Computed values

[r2SCAN+rVV10] Ga2Te2Se (space group Imm2): E_above_hull = 17 meV per atom, energy of cohesion = 3.23 eV per atom, mass per unit volume = 5.36 g/cm3, ΔH_f (incl. SOC) = -0.468 eV per atom
[DFT-r2SCAN] Ti6SiAs2 (space group P-62m): first-neighbor distance r(Ti–Si) = 2.47 Å, first-neighbor distance r(Ti–As) = 2.58 Å
[DFT-r2SCAN] Sr3WTe5 (space group P-1): E_f = -1.34 eV per atom
[DFT-r2SCAN] KLaCr2O8 (space group P2_1/c): E_f = -2.44 eV per atom
[r2SCAN with HSE06 band edges] O3-NaRhO2 (space group R-3m), Cl on O's site, in the growth that favours it most (remark: further charges may be stable): formation energy at the VBM for charge state +1 = 1.71 eV, formation energy at the VBM for charge state 0 = 3.81 eV
[DFT-r2SCAN] MnFe (space group Pm-3m), (310) surface: surface energy σ = 2.14 J/m²
[HSE06 + spin-orbit coupling] CuMg2AlSe4 (space group I-42m), electron transport: Seebeck coefficient S at T = 300 K and doping concentration 1e+18 cm⁻³ = -279 μV/K, Seebeck coefficient S at T = 300 K and doping concentration 1e+19 cm⁻³ = -110 μV/K, Seebeck coefficient S at T = 300 K and doping concentration 1e+20 cm⁻³ = -28 μV/K
[DFT-r2SCAN] BaAg2TiF8 (space group P2/m): maximum polar-mode LO frequency ω_LO = 644 cm-1